DFT results

hybrid DFT (HSE06) gives Ni incorporated on the Si site in a-O0.6667Si0.3333 (remark: this method failed its lab check; a learned potential made the glass; HSE06 spreads holes too much in silica) a standard deviation of the (0/-1) charge transition level above the VBM across sites of 0.13 eV and a standard deviation of the (-1/-2) charge transition level above the VBM across sites of 0.08 eV.
DFT (r2SCAN) gives LaBiV2O8 (I-4m2) an energy above the convex hull of 7 meV atom⁻¹, a cohesive energy of the solid of 5.88 eV per atom, a ρ_calc of 5.41 g/cm³ and a formation energy with SOC of -2.647 eV per atom.